Computed values

Calculations on the (13-3) facet of Cu2SiTe3 [Cc, #9] with r²SCAN (remark: may be polar) yield a γ_surf of 0.36 J/m^2.

With r²SCAN, we obtain for FeNb5 [P4/mmm, #123] an a of 3.236 Å, a c lattice constant of 9.688 Å, a crystal density of 8.520 g/cc, a mean nearest-neighbour (NN) spacing of 2.779 Å and a Fe–neighbour distance averaged over the 8 closest atoms of 2.732 Å.

Calculations on the Mg_Na^0 defect in Bi2Mg2NaK [P4mm, #99] (24-atom cell, from the pure elements) with HSE (remark: doubtful: it includes the strain energy of another functional's geometry) yield an E_form of 1.41 eV.

With r²SCAN, we obtain for CdNdCsTe3 [Cmcm, #63] a shear elastic modulus of 11 GPa and an E of 27 GPa.